DFT-HSE06 predicts that ZnZr5 (P-62m, #189) has an electronic DOS in a window of about ±0.2 eV centered on the Fermi energy of 0.539 states/eV per atom, a G_VRH of 51.17 GPa, a Hill-averaged Young's modulus of 130.0 GPa, an elastic stiffness constant C11 of 159.9 GPa, an elastic stiffness constant C12 of 48.98 GPa and an elastic stiffness constant C13 of 65.50 GPa.
DFT-r2SCAN gives Ba3Ca2Au4 (C2/m) a wavelength at the reflectance minimum of 420 nm and a R at the reflectance dip of 17 %.
DFT-r2SCAN gives FeGeSe (P21/c) an elastic tensor component C46 of 0.6 GPa.
r2SCAN+U gives Co3C2O10Se2 (C2/m, #12) (temperature: 300 K) a median phonon mean free path for heat conduction of 24 nm, a median group velocity of heat-carrying phonons of 2.8 km s⁻¹ and a median τph (heat carriers) of 7.6 ps.